When monoclinic La₄Se₃S₃ (space group Pm, No. 6) (1/1 SL) is calculated with PET-OMat-S (machine-learned potential), the shear modulus (Hill average) is 21.31 GPa, the Young's modulus (Hill average) is 56.45 GPa, the highest zone-centre vibration of the computed cell is 277.0 cm⁻¹, the Poisson's ratio (Hill average) is 0.325, the longitudinal speed of sound in a polycrystal is 4.018 km/s and the transverse speed of sound in a polycrystal is 2.047 km/s.

We ran PBEsol on rhombohedral ScCsSSe (space group R3m, No. 160) and found that its shear modulus (Hill average) is 26.76 GPa, its Young's modulus (Hill average) is 67.32 GPa, its elastic constant C11 is 78.28 GPa, its elastic constant C12 is 28.46 GPa and its elastic constant C13 is 25.51 GPa.

We ran optB88-vdW on tetragonal PbCdAs₂ (space group I-42d, No. 122) and found that its shear modulus (Hill average) is 16.80 GPa, its Young's modulus (Hill average) is 44.38 GPa, its elastic constant C11 is 54.88 GPa, its elastic constant C12 is 35.04 GPa, its elastic constant C13 is 34.07 GPa and its elastic constant C33 is 55.87 GPa.

We ran PET-MAD-S 1.6 (machine-learned potential) on trigonal Mo₂VZrN₄ (space group P3m1, No. 156) and found that its shear modulus (Hill average) is 174.5 GPa, its Young's modulus (Hill average) is 434.1 GPa, its elastic constant C11 is 433.5 GPa, its elastic constant C12 is 153.1 GPa, its elastic constant C13 is 208.1 GPa and its elastic constant C33 is 576.5 GPa.

When cubic SnIrHfLi (space group F-43m, No. 216) is calculated with PET-OMAD-S (machine-learned potential), the shear modulus (Hill average) is 64.48 GPa, the Young's modulus (Hill average) is 168.4 GPa, the elastic constant C11 is 193.6 GPa, the elastic constant C12 is 120.3 GPa, the elastic constant C44 is 94.07 GPa and the Poisson's ratio (Hill average) is 0.306.

When cubic PtIrNb₆ (space group Pm-3, No. 200) is calculated with PET-OMAD-S (machine-learned potential), the shear modulus (Hill average) is 81.61 GPa, the Young's modulus (Hill average) is 215.8 GPa, the highest zone-centre vibration of the computed cell is 271.1 cm⁻¹, the energy of mixing from Nb3Pt and Nb3Ir in the Pm-3n structure is 0.706 meV/atom, the Poisson's ratio (Hill average) is 0.322 and the longitudinal speed of sound in a polycrystal is 5.164 km/s.

When tetragonal NbTa₂TiC₄ (space group P4/mmm, No. 123) is calculated with PBEsol, the shear modulus (Hill average) is 223.2 GPa, the Young's modulus (Hill average) is 543.6 GPa, the elastic constant C11 is 602.7 GPa, the elastic constant C12 is 225.0 GPa, the elastic constant C13 is 129.9 GPa and the elastic constant C33 is 711.5 GPa.

When tetragonal Ag₄Mg₂Ba (space group I4/mmm, No. 139) is calculated with PBEsol, the shear modulus (Hill average) is 22.89 GPa, the Young's modulus (Hill average) is 60.49 GPa, the elastic constant C11 is 98.93 GPa, the elastic constant C12 is 48.43 GPa, the elastic constant C13 is 29.48 GPa and the elastic constant C33 is 97.53 GPa.

When tetragonal PtRh₂Y₃ (space group P4/mmm, No. 123) (in the unit cell of Sc₃Rh₂Pt) is calculated with PET-OMAD-S (machine-learned potential), the shear modulus (Hill average) is 45.24 GPa, the Young's modulus (Hill average) is 127.5 GPa, the elastic constant C11 is 260.1 GPa, the elastic constant C12 is 217.3 GPa, the elastic constant C13 is 220.3 GPa and the elastic constant C33 is 257.0 GPa.

We ran PET-OMat-S (machine-learned potential) on tetragonal ScAsS (space group P4/nmm, No. 129) and found that its shear modulus (Hill average) is 52.31 GPa, its Young's modulus (Hill average) is 131.3 GPa, its elastic constant C11 is 170.8 GPa, its elastic constant C12 is 77.14 GPa, its elastic constant C13 is 37.10 GPa and its elastic constant C33 is 165.2 GPa.

When tetragonal Bi₃FeRh₄La₂ (space group P-4m2, No. 115) is calculated with MACE-MPA-0 (machine-learned potential) (remark: not the ground state), the shear modulus (Hill average) is 19.65 GPa, the Young's modulus (Hill average) is 55.22 GPa, the elastic constant C11 is 122.2 GPa, the elastic constant C12 is 68.86 GPa, the elastic constant C13 is 94.65 GPa and the elastic constant C33 is 120.9 GPa.

When monoclinic ZnCd₂SeSTe (space group C2, No. 5) is calculated with MACE-MPA-0 (machine-learned potential), the shear modulus (Hill average) is 16.20 GPa, the Young's modulus (Hill average) is 43.32 GPa, the highest zone-centre vibration of the computed cell is 254.8 cm⁻¹, the energy of mixing from Cd2ZnS2Te and Cd2ZnSe2Te in the Imm2 structure is -0.317 meV/atom, the Poisson's ratio (Hill average) is 0.337 and the longitudinal speed of sound in a polycrystal is 3.592 km/s.

We ran MACE-MPA-0 (machine-learned potential) on AgCeCu2 (space group P63/mmc) and found that its shear modulus (Hill average) is 13.03 GPa, its Young's modulus (Hill average) is 36.73 GPa, its elastic constant C11 is 85.50 GPa, its elastic constant C12 is 75.35 GPa, its elastic constant C13 is 46.35 GPa and its elastic constant C33 is 99.99 GPa.

We ran PET-OMat-S (machine-learned potential) on tetragonal Cd₃Mg₂S₄Se (space group I-4m2, No. 119) and found that its shear modulus (Hill average) is 17.86 GPa, its Young's modulus (Hill average) is 48.06 GPa, its elastic constant C11 is 81.41 GPa, its elastic constant C12 is 30.15 GPa, its elastic constant C13 is 44.87 GPa and its elastic constant C33 is 64.67 GPa.

We ran PET-OMat-S (machine-learned potential) on hexagonal GaTa₂ (space group P6₃/mmc, No. 194) and found that its shear modulus (Hill average) is 53.55 GPa, its Young's modulus (Hill average) is 145.3 GPa, its elastic constant C11 is 269.2 GPa, its elastic constant C12 is 161.9 GPa, its elastic constant C13 is 75.40 GPa and its elastic constant C33 is 361.4 GPa.

We ran PET-OMAD-S (machine-learned potential) on tetragonal GaScNa₂S₄ (space group I-4, No. 82) and found that its shear modulus (Hill average) is 7.92 GPa, its Young's modulus (Hill average) is 21.71 GPa, its elastic constant C11 is 67.34 GPa, its elastic constant C12 is 28.06 GPa, its elastic constant C13 is 26.31 GPa and its elastic constant C33 is 21.82 GPa.

When orthorhombic AlGaB₂P₄ (space group Amm2, No. 38) is calculated with MACE-MPA-0+D3(BJ) (machine-learned potential), the shear modulus (Hill average) is 46.99 GPa, the Young's modulus (Hill average) is 121.2 GPa, the Poisson's ratio (Hill average) is 0.289, the Vickers hardness (empirical estimate) is 7.096 GPa, the longitudinal speed of sound in a polycrystal is 6.887 km/s and the transverse speed of sound in a polycrystal is 3.751 km/s.

When NaLi2YP2 (space group P-3m1) (on the lattice of NaLi2AcP2) is calculated with MACE-MPA-0 (machine-learned potential), the shear modulus (Hill average) is 26.05 GPa, the Young's modulus (Hill average) is 55.36 GPa, the elastic constant C11 is 81.71 GPa, the elastic constant C12 is 17.96 GPa, the elastic constant C13 is 4.26 GPa and the elastic constant C33 is 19.93 GPa.

We ran PET-OMAD-S (machine-learned potential) on La2AsTe (space group P4/mmm) and found that its shear modulus (Hill average) is 17.22 GPa, its Young's modulus (Hill average) is 47.57 GPa, its elastic constant C11 is 93.41 GPa, its elastic constant C12 is 84.87 GPa, its elastic constant C13 is 21.08 GPa and its elastic constant C33 is 158.1 GPa.

We ran PET-OMAD-S (machine-learned potential) on tetragonal CdAs₂ (space group I4₁22, No. 98) and found that its shear modulus (Hill average) is 18.70 GPa, its Young's modulus (Hill average) is 48.74 GPa, its elastic constant C11 is 46.81 GPa, its elastic constant C12 is 33.78 GPa, its elastic constant C13 is 35.67 GPa and its elastic constant C33 is 80.58 GPa.

When hexagonal RuNbSi (space group P-62m, No. 189) is calculated with PET-MAD-S 1.6 (machine-learned potential), the shear modulus (Hill average) is 86.82 GPa, the Young's modulus (Hill average) is 229.1 GPa, the elastic constant C11 is 343.6 GPa, the elastic constant C12 is 119.3 GPa, the elastic constant C13 is 177.8 GPa and the elastic constant C33 is 269.1 GPa.